Computed values

[r2SCAN+rVV10 with HSE06 band edges] TaRuSb(110) deposited on YF3(010): valence offset (film less substrate) = 6.36 eV, conduction offset (film less substrate) = -2.71 eV
[PET-OMat-S (machine-learned potential)] Y3Pd2Ga [P4/mmm, #123]: bulk modulus = 78 GPa
[r2SCAN+rVV10] TiSi2(021) [Cmcm]/Y5Si3(10-10): work of separation = 2.71 J/m², shortest distance across = 2.41 Å, contact potential = 1.91 eV
[r2SCAN] Nb2Mo3 [I4/mmm, #139]: nearest neighbours (Mo–Mo) = 2.72 Å, nearest neighbours (Nb–Mo) = 2.77 Å
[r2SCAN] Nb3S4 [C2/m]: mean Bader charge (Nb) = 1.47 e, mean Bader charge (S) = -1.10 e
[r2SCAN shifted to the HSE06 gap] BaSn2F10 [C2/c, #15]: refractive index at long wavelengths = 1.50, electronic permittivity = 2.25, refractive index at 589 nm = 1.51, birefringence at long wavelengths = 0.019, birefringence at 589 nm = 0.020, Abbe number = 82
[r2SCAN+U] Rb2CuPdF6 [I4/mmm, #139]: formation energy = -2.27 eV per atom
[r2SCAN with HSE06 band edges] Zn3Se2S [Cc, #9], S self-interstitial (remark: further charges may be stable): transition level above valence band (0/-2) = 2.67 eV, transition level below conduction band (0/-2) = 0.00 eV